* baddeleyite (ZrO2), Sc_Zr-Ge_Zr associate: HSE06 hybrid DFT (remark: shallow levels aren't counted) minimum stable defect charge q -3 e
* zinc-blende GaAs, N_As-B_Ga associate: HSE06 hybrid DFT (remark: B_Ga–N_As(-2) has rearranged away from the named sites; shallow levels aren't counted) minimum stable defect charge q -2 e